Computed values

PBE+U predicts that EuGa2Ge4 [Cmcm] has a unit cell volume of 642.3 Å³ and a number of formula units Z of 4. PET-OMat-S (machine-learned potential) predicts that the zirconium iridium telluride Zr6IrTe2 [P-62m, #189] has a unit cell volume (9 atoms) of 197.7 Å³.